DFT results

MoTi4N5 (I4/mmm) by GFN1-xTB (tight binding) → cell volume 184.3 Å³, number of atoms in the cell 20
NdPt (Pnma) by r2SCAN meta-GGA → unit cell volume 192.4 Å³, number of atoms in the cell 8